orthorhombic TaPF [Cmmm] was studied in DFT-PBEsol, where its volume of the unit cell (Z = 4) equals 191.4 Å³ and its volume per atom equals 15.95 Å³. Within DFT-PBEsol, tetragonal V2ZrN [P4/nmm] is found to have a cell volume of 101.9 Å³ and a number of atoms in the cell of 8. Ca2FeRhO6 [P21/c] was studied in r²SCAN+U, where its cell volume (20 atoms) equals 224.8 Å³. Within DFT-r2SCAN, Pb2AlF4 [I4/mmm] is found to have a volume of the unit cell (Z = 2) of 234.4 Å³. orthorhombic Sn2CdPbTe2Se2 [Pmmm] was studied in N12-SX, where its unit-cell volume (8 atoms) equals 233.3 Å³. monoclinic NiMnLa2O6 was studied in PBE+U, where its unit cell volume equals 240.6 Å³, its number of atoms in the cell equals 20 and its volume per atom equals 12.03 Å³. Within LAK, LiBS2 [I-42d] is found to have a volume of the unit cell (16 atoms) of 239.3 Å³. hexagonal cesium manganese tribromide [P63/mmc] was studied in vdW-DF3-opt2, where its unit cell volume (Z = 2) equals 310.4 Å³ and its volume per atom equals 31.04 Å³. rhombohedral BaCs2S2 [R-3m] was studied in r²SCAN+rVV10, where its cell volume (hexagonal axes, Z = 3) equals 597.0 Å³. monoclinic Ga4Na3KSe6 [C2/m] was studied in r²SCAN+rVV10, where its unit cell volume (28 atoms) equals 689.9 Å³. Within DFT-r2SCAN, alpha-PbMgNa2 is found to have a conventional cell volume of 227.6 Å³ and a number of atoms in the cell of 8. Sn5Ge3 [P-43m] was studied in GFN1-xTB (tight binding), where its unit cell volume equals 236.8 Å³, its number of formula units Z equals 1 and its volume per atom equals 29.60 Å³. tetragonal tin(IV) sulfide [I-42d] was studied in SevenNet-l3i5+D3(BJ) (machine-learned potential), where its unit-cell volume equals 322.3 Å³ and its number of formula units Z equals 4. Sn11Si [C2] was studied in DFT-r2SCAN, where its unit-cell volume (24 atoms) equals 720.1 Å³. GeC [P63/mmc] was studied in DFT (LDA), where its unit cell volume (4 atoms) equals 62.52 Å³. Within DFT-r2SCAN, monoclinic Bi2In2Ni3 [C2/m] is found to have a cell volume V (Z = 2) of 273.8 Å³. trigonal GaScN2 [P3m1] was studied in DFT-r2SCAN, where its cell volume (8 atoms) equals 103.7 Å³. Within DFT-PBE, orthorhombic Sn2Co3Ni3 [Pmm2] is found to have a volume of the unit cell of 104.1 Å³ and a number of atoms in the cell of 8. Within PBEsol+D3(BJ), orthorhombic AlGaSb2 [Pmn21] is found to have a cell volume V (8 atoms) of 224.1 Å³. Within r²SCAN+U, monazite-type cerium orthophosphate is found to have a volume of the conventional unit cell (Z = 4) of 302.9 Å³. Within DFT-r2SCAN, triclinic W4O3TeF16 [P1] is found to have a unit cell volume (24 atoms) of 431.8 Å³ and a volume per atom of 17.99 Å³. Within DFT (LDA), cubic AgCu2Ru [F-43m] is found to have a unit cell volume of 209.4 Å³ and a number of atoms in the cell of 16. Within PET-OMAD-S+D3(BJ) (machine-learned potential), monoclinic AlBiTe3 [P21/m] is found to have a unit cell volume of 327.5 Å³ and a number of formula units Z of 2. hexagonal CuSr2LiSb2 [P-6m2] was studied in DFT-r2SCAN, where its volume of the unit cell (Z = 1) equals 162.1 Å³.